Computed values

cubic ZnRhSc₂ in Fm-3m / HSE06 / cell volume (16 atoms): 281.1 Å³
antifluorite K₂Te / r²SCAN+rVV10 / cell volume (Z = 4): 535.4 Å³
rhombohedral InTiBr₆ in R-3 / HSE06 / cell volume (hexagonal axes, 24 atoms): 706.3 Å³ / volume per atom: 29.43 Å³
cubic ReBa₂AgO₆ in Fm-3m / PBE / cell volume: 618.8 Å³ / number of atoms in the cell: 40 / volume per atom: 15.47 Å³
tetragonal Ni₇LuCa₂P₃ in I-4m2 / MACE-MPA-0 (machine-learned potential) / cell volume: 386.7 Å³ / number of atoms in the cell: 26 / volume per atom: 14.87 Å³
hexagonal GaPd₂La in P6₃/mmc / HSEsol / cell volume: 159.8 Å³ / number of formula units Z: 2
trigonal MgGeSe₂ in P3m1 / AM05 / cell volume: 103.2 Å³ / number of formula units Z: 1
trigonal ordered In₀.₅Ga₀.₅S in P3m1 / LDA / cell volume (16 atoms): 366.3 Å³
trigonal Ti₂HfN₃ in P-3m1 / PBE / cell volume (6 atoms): 62.10 Å³
tetragonal BiInPd₄Y₄ in P4/m / PBE / cell volume (Z = 1): 227.7 Å³
baghdadite (ZrCa₃Si₂O₉) / revPBE / cell volume (60 atoms): 825.0 Å³
hexagonal GaAgSc in P-6m2 / PET-OMat-S (machine-learned potential) / cell volume: 56.41 Å³ / number of atoms in the cell: 3
rhombohedral Na₃BAs₂ in R-3c / r²SCAN+rVV10 / cell volume (hexagonal axes): 863.3 Å³ / number of atoms in the cell: 36
cubic In₃Ir₃Si₄ in Im-3m / PBE / cell volume (Z = 4): 710.0 Å³ / volume per atom: 17.75 Å³
rhombohedral PdCo in R-3m / EAM (force field) / cell volume (hexagonal axes, 12 atoms): 158.2 Å³
K4NiGe4 in I-4 / r²SCAN / cell volume: 615.6 Å³ / number of atoms in the cell: 18
rhombohedral La₃SbTe₃ in R3c / r²SCAN+rVV10 / cell volume (hexagonal axes): 1359 Å³ / number of formula units Z: 6
ordered inverse spinel TiZn₂O₄ / r²SCAN / cell volume: 303.4 Å³ / number of atoms in the cell: 28
Li4Zn4PN3 in P-43m / PBEsol / cell volume: 131.5 Å³ / number of formula units Z: 1
orthorhombic SrBa₅As₄ in Immm / r²SCAN+rVV10 / cell volume: 818.0 Å³ / number of formula units Z: 2
monoclinic AlScYN₃ in C2/m / r²SCAN+SOC / cell volume: 276.0 Å³ / number of formula units Z: 4
CTe2 in P42/mnm / SevenNet-0+D3(BJ) (machine-learned potential) / cell volume (6 atoms): 202.0 Å³
trigonal Al₃P₂Sb in P3m1 / PET-OMAD-S+D3(BJ) (machine-learned potential) / cell volume (Z = 1): 134.2 Å³ / volume per atom: 22.37 Å³
18R-ZnS in R3m / r²SCAN / cell volume (hexagonal axes): 704.6 Å³ / number of formula units Z: 18 / volume per atom: 19.57 Å³